Computed values

1. BiCrF6 in R-3, neutral Li interstitial, 32-atom cell: r2SCAN calculated widest band gap in the vicinity of the Fermi level 2.547 eV, calculated HOMO-LUMO gap 0.000 eV
2. ZrVAl in Imma, No. 74: r2SCAN bulk elastic modulus 112 GPa
3. CaMnCuGe$_{2}$ in I$\bar{4}$m2, No. 119: r2SCAN magnitude of e²qQ/h at the Mn site 5.68 MHz, Mn NQR frequency ν$_{NQR}$ (highest line) 1.70 MHz, electric field gradient V$_{zz}$ at Cu 0.32 ×10²¹ V/m², Cu-site field-gradient asymmetry parameter 0.00, magnitude of e²qQ/h at the Cu site 1.71 MHz, Cu NQR frequency ν$_{NQR}$ (highest line) 0.855 MHz
4. Ga4 S2 Se1 Te1 in No. 160: r2SCAN+D3(BJ) mass per unit volume 4.667 g/cc, average nearest-neighbor distance 2.428 Å, cell length a 3.756 Å, c lattice constant 48.02 Å, average distance from the Ga site to its 4 nearest neighbors 2.444 Å
5. ordered MgTe$_{0.5}$Se$_{0.5}$ in Cm, No. 8, fluorine incorporated on the tellurium sublattice, crystallographic site 2a located at 0.43, 0, 0.8: r2SCAN+rVV10 with HSE06 band edges zero-phonon line for hole capture in charge state 0 2.29 eV, relaxation energy for hole capture in charge state 0 1.17 eV, average vibrational quantum for hole capture by a center of charge 0 22 meV, S (Huang–Rhys, lower bound) for h⁺ capture at q = 0 53.9, crossing-point barrier for nonradiative multiphonon hole capture by the center in charge state 0 0.26 eV, peak emission energy E$_{em}$ for hole capture at charge 0 (if radiative) 1.12 eV
6. 1L-GaSe/1L-MoTeS: r2SCAN+rVV10 with HSE06 band edges (remark: this method failed a lab check: barrier for holes) valence band offset of the bottom layer with respect to the top layer 0.136 eV
7. ordered CuI$_{0.5}$Cl$_{1.5}$ in Pm, No. 6: r2SCAN+U+rVV10 average Bader volume of Cu 11.8 Å³, average Bader volume of I 36.5 Å³, average Bader volume of Cl 27.8 Å³
8. ZnMn$_{2}$CrO$_{6}$ in R3, No. 146: PBEsol (remark: doubtful: the average over energy may be far from the value at the Fermi level itself, and can even change the other way) density of electronic states g(E) within roughly 0.2 eV on either side of the Fermi level 0.269 states/eV per atom, spin polarization near E$_{F}$ 92.52 %